[DFT-HSE06] CuSbCl4 in I41/a: calculated E_gap = 2.47 eV
[r2SCAN+rVV10] CuHg3Te2I3 in P1: calculated E_gap = 0.96 eV
[DFT-HSE06] monoclinic W₃O₄Cl₈ in P2, monoclinic: calculated E_gap = 0.00 eV
[DD-r2SCANH with spin-orbit coupling] orthorhombic GaAg₂S₂Cl in Cmc2₁, orthorhombic: calculated E_gap = 2.72 eV
[DFT-HSE06] ceria (CeO₂) in Fm3̄m, cubic, P = 6 GPa: calculated E_gap = 3.73 eV; vs measured: CeO2 (Fm-3m) at ambient pressure: band gap = 3.2 eV (bulk)
[DFT-HSE06] orthorhombic SnTlI₃ in Cmcm, orthorhombic: calculated E_gap = 2.11 eV
[DFT-PBE] spinel Ti₂MgS₄: calculated E_gap = 0.00 eV
[PW91] tetragonal RuLaC in P4/nmm, tetragonal: calculated E_gap = 0.00 eV
[DFT-r2SCAN] rhombohedral W₂BaRb₂O₈ in R3̄m, rhombohedral: calculated E_gap = 5.55 eV
[r2SCAN+rVV10] rhombohedral MgSeO₃·6H₂O in R3, rhombohedral: calculated E_gap = 5.35 eV
[GW (G0W0 from PBE)] tetragonal Al₂SbP in P4̄m2, tetragonal: calculated E_gap = 1.14 eV
[DFT-PBE] BaSnCO in P3m1, at 3 GPa (remark: doubtful: the gap is so narrow that the bands may be crossed or inverted): calculated E_gap = 0.13 eV
[DFT-PBE] Rh: calculated E_gap = 0.00 eV; vs measured: band gap = 0 eV (a metal, no gap)
[revPBE+D3(BJ)] ZnTe, (001) plane strained biaxially by -1.2%: calculated E_gap = 1.44 eV; vs measured: unstrained ZnTe (F-43m): band gap = 2.26 eV (298 K)
[DFT-HSE06] orthorhombic AuK₂CsO₂ in Pnnm, orthorhombic: calculated E_gap = 2.97 eV
[DFT-HSE06] trigonal UB₂O₆ in P3̄m1, trigonal: calculated E_gap = 2.93 eV